When Si2Se (space group Cmcm, #63) is calculated with r²SCAN+rVV10, the E_exf is 18.1 meV/Å^2 and the E_exf (no vdW term) is 4.26 meV/Å^2.
When BaSr5Si2O10 (space group Fmm2, #42) (biaxially strained by -2.4% in the (001) plane) is calculated with r2SCAN, the lowest zone-centre optic mode frequency (negative when imaginary) is 46.88 cm^-1, the ε_∞ (isotropic average) is 3.323 and the direction-averaged n(0) is 1.823.
We ran r²SCAN+U+rVV10 on Na3VCl6 (space group C2, #5) and found that its vanadium electric field gradient (V_zz) is 7.50 ×10²¹ V/m², its (V_xx − V_yy)/V_zz at the V site is 0.19, its size of the V NMR quadrupolar coupling C_Q is 9.44 MHz and its highest-frequency V NQR line is 2.01 MHz.
When Ga on Si's site next to S on C's site in 4H-SiC (space group P63mc) is calculated with HSE06 (remark: at or just beyond a band edge in HSE06), the (−1/0) CTL above the VBM is 3.15 eV and the (−1/0) CTL below the CBM is -0.01 eV.
We ran HSE06 + spin-orbit coupling on positive charge carriers (holes) in BaTa2O3(PO4)2 (space group R-3m, #166) and found that its Seebeck coefficient S at T = 300 K and doping concentration 1e+18 cm⁻³ is 748 uV/K, its Seebeck coefficient S at T = 300 K and doping concentration 1e+19 cm⁻³ is 550 uV/K, its Seebeck coefficient S at T = 300 K and doping concentration 1e+20 cm⁻³ is 352 uV/K and its Seebeck coefficient S at T = 300 K and doping concentration 1e+21 cm⁻³ is 154 uV/K.
When positive charge carriers (holes) in NaTlO2 (space group R-3m, #166) is calculated with HSE06 + spin-orbit coupling, the Seebeck coefficient S at T = 300 K and doping concentration 1e+18 cm⁻³ is 669 uV/K, the Seebeck coefficient S at T = 300 K and doping concentration 1e+19 cm⁻³ is 474 uV/K, the Seebeck coefficient S at T = 300 K and doping concentration 1e+20 cm⁻³ is 296 uV/K and the Seebeck coefficient S at T = 300 K and doping concentration 1e+21 cm⁻³ is 178 uV/K.
When LiAlB2O5 (space group C2/c) is calculated with HSE06, the electronic part of the relative permittivity (ε_el) is 2.30, the optical index n is 1.52, the birefringence δ is 0.070, the R (below E_g) is 0.042 and the electronic polarizability is 7.26 Å³ per formula unit.
When a W(110) contact to 1L ZrS3 is calculated with r²SCAN+rVV10 with HSE06 band edges (remark: the sheet didn't stay whole; this method failed a lab check: a barrier's change between two contacts, against spectra), the n-type Schottky barrier height is 0.0396 eV and the p-type Schottky barrier height is 1.98 eV.
We ran r²SCAN+rVV10 on In2SnBi (space group Pmmn, #59) and found that its ω_p is 7.14 eV, its √⟨v_F²⟩ is 11.6 ×10⁵ m/s, its product of electrical resistivity ρ and carrier mean free path λ is 11.8 ×10⁻¹⁶ Ω m², its lowest plasma frequency ω_p is 5.92 eV, its largest intraband plasma frequency is 8.25 eV and its figure of merit ρλ along the optimal transport axis is 9.14 ×10⁻¹⁶ Ω m².
When positive charge carriers (holes) in Sr2CaP2 (space group Cmc2_1, #36) is calculated with HSE06 + spin-orbit coupling, the maximum PF/τ at 300 K is 7.8 ×10¹⁰ W/(m K² s), the maximum PF/τ at 600 K is 17 ×10¹⁰ W/(m K² s) and the maximum PF/τ at 900 K is 23 ×10¹⁰ W/(m K² s).
We ran LDA on CsKH2I4 (space group I422) (at 2 GPa) and found that its mean atomic volume is 31 Å³/atom.
When Al3BC3 (space group P63/mmc) is calculated with r2SCAN, the mean atomic volume is 11 Å³/atom.
When CoGaF5 (space group C2/c, #15) is calculated with r²SCAN+U (remark: without LO-TO splitting), the highest-frequency Γ mode without LO–TO splitting is 645 cm^-1.
We ran r2SCAN on CaLa2Pt (space group R3m, #160) and found that its bare intraband plasma frequency ħω_p is 1.69 eV, its minimum principal-axis bare plasma energy ħω_p,min is 1.38 eV, its energy of the lowest plasmon mode is 10.65 eV, its −ε_1/ε_2 at 633 nm is 0.55, its solar absorptance at zero transmittance is 41 % and its luminous transmittance T_lum for a 10 nm thin film is 42 %.
We ran r2SCAN on TlZnPO4 (space group P2_1, #4) and found that its electronic part of the relative permittivity (ε_el) is 3.28, its phonon contribution to the static permittivity is 9.35, its optical index n is 1.81, its birefringence δ is 0.001, its R (below E_g) is 0.083 and its electronic polarizability is 10.8 Å³ per formula unit.
We ran r2SCAN on La3Au7Si4 (space group C2/m, #12) and found that its imaginary part of the interband dielectric function at 3 eV is 12 and its imaginary part of the interband dielectric function at 5 eV is 7.4.
When La6BO6N3 (space group Cmcm, #63) is calculated with r2SCAN, the formation energy is -2.9 eV atom⁻¹.
When K4U3NbO12 (space group Im-3m, #229) is calculated with r²SCAN+U, the abs(m_spin) on U (SOC) is 0.84 μ_B.
We ran r²SCAN+U on K2VF5·H2O (space group C2/c, #15) and found that its hydrogen electric field gradient (V_zz) is 3.20 ×10²¹ V/m², its (V_xx − V_yy)/V_zz at the H site is 0.14, its size of the H NMR quadrupolar coupling C_Q is 0.221 MHz and its highest-frequency H NQR line is 0.173 MHz.
When SrTiTeO6 (space group P-31c, #163) is calculated with r2SCAN, the position of the strongest infrared absorption band is 431 cm^-1, the intensity of the strongest IR band is 2049 km/mol, the total infrared absorption intensity is 7792 km/mol and the highest longitudinal-optic (LO) polar mode frequency is 736 cm^-1.
When TaTe4 (space group P4/ncc, #130) (temperature: 600 K) is calculated with r²SCAN+rVV10 (remark: metallic, and in good metals electrons carry most of the heat; the lattice part leaves out scattering by electrons, so may be too high), the lattice thermal conductivity is 1.9 W/(m K), the isotopically pure κ_ph is 1.9 W/(m K), the lattice thermal conductivity including grain-boundary scattering (100 nm grains) is 1.3 W/(m K), the phonon thermal diffusivity is 1.4 mm²/s, the isochoric heat capacity Cv is 1.39 MJ/(m³ K) and the anharmonic linewidth/frequency (heat-capacity-weighted, %) is 2.0.
When K2MgZr2S6 (space group C2/m, #12) is calculated with r²SCAN+rVV10, the potassium electric field gradient (V_zz) is -2.27 ×10²¹ V/m², the (V_xx − V_yy)/V_zz at the K site is 0.08, the size of the K NMR quadrupolar coupling C_Q is 3.31 MHz, the highest-frequency K NQR line is 1.66 MHz, the magnesium electric field gradient (V_zz) is -0.118 ×10²¹ V/m² and the (V_xx − V_yy)/V_zz at the Mg site is 0.33.
We ran r²SCAN+rVV10 on RbBeInBr4 (space group P2_1/m, #11) and found that its formation energy is -1.3 eV atom⁻¹.
We ran r²SCAN+U on a neutral vacancy on the As sublattice in Ni5O4(AsO4)2 (space group C2, #5) (As-rich conditions) and found that its defect formation enthalpy ΔH_f is 7.6 eV.